Simulation summary

Compound; Space group; System; Theory; Remark; Result
Lu3AlO6; Cmc2_1, no. 36; substitutional zirconium impurity at the lutetium site (Zr_{Lu}), Wyckoff position 4a at (0, 0.1, 0), chemical potentials most favourable to the defect; r2SCAN with HSE06 band edges; further charges may be stable; "formation energy (charge +1, Fermi level at VBM) -3.92 eV; formation energy (charge -1, Fermi level at VBM) 7.01 eV; formation energy (charge -2, Fermi level at VBM) 12.94 eV"
La6Si2N; P2_1/c, no. 14; -; r²SCAN; -; "electric field gradient Vzz at Si -1.75 ×10²¹ V/m²; EFG asymmetry parameter η at the Si site 0.92; electric field gradient Vzz at N 0.47 ×10²¹ V/m²; EFG asymmetry parameter η at the N site 0.76; absolute value of eQV_zz/h at the nitrogen nucleus 0.234 MHz; maximum nitrogen nuclear quadrupole resonance (NQR) frequency 0.220 MHz"